First-principles data

| Crystal | Space group | Functional | Mean atomic volume [Å³ per atom] |
|---|---|---|---|
| Ta-W-Co-Ru compound TaWCoRu$_{5}$ | Immm, #71 | DFT (PBEsol) | 13.7 |
| half-Heusler HfRhSb | - | DFT-LDA | 19.7 |